HSE12s run on Mo3B4 [Immm] finished: volume of the unit cell = 131.6 Å³, number of formula units Z = 2
DFT-HSE06 run on Al3BSb4 [Pmm2] finished: cell volume (Z = 1) = 209.6 Å³
DFT-PBEsol run on MgCd3Zn2Se6 [P3m1] finished: cell volume (Z = 1) = 310.0 Å³
MS0 run on Ta3Co4Al [P4/mmm] finished: cell volume (8 atoms) = 104.4 Å³
DFT-HSE06 run on AuInSn [P42/mmc] finished: unit cell volume (6 atoms) = 147.0 Å³
DFT-r2SCAN run on cupric chloride [I41/a] finished: cell volume V (24 atoms) = 527.8 Å³
MACE-MPA-0 (machine-learned potential) run on Mg2Y2LuIn [P-3m1] finished: unit cell volume = 159.3 Å³, number of formula units Z = 1
HSE06+D3 run on KZnSb [P4/nmm] finished: volume of the conventional unit cell (Z = 2) = 160.4 Å³
DFT-HSE06 run on Ba2ZnAsSb [P21/m] finished: unit cell volume (Z = 2) = 354.3 Å³
DFT-PBEsol run on Li7TaO6 [R3] finished: unit cell volume (hexagonal axes) = 385.7 Å³, number of formula units Z = 3, volume per atom = 9.184 Å³
DFT-r2SCAN run on disodium tellurite [Cc] finished: unit cell volume = 356.4 Å³, number of atoms in the cell = 24, volume per atom = 14.85 Å³
rVV10 run on C2HgN2Se2 [P21/c] finished: volume of the unit cell (14 atoms) = 301.4 Å³
DFT-PBEsol run on Ge2Si [P3m1] finished: unit-cell volume = 131.6 Å³, number of formula units Z = 2
vdW-DF3-opt2 run on tin(II) telluride [Pnma] finished: unit cell volume (Z = 4) = 255.0 Å³
DFT-PBEsol run on K2CuMnF6 [Fm-3m] finished: volume of the unit cell (Z = 4) = 539.4 Å³
DFT-PBEsol run on Cs2BaSnI6 [P4/m] finished: volume of the unit cell (10 atoms) = 498.0 Å³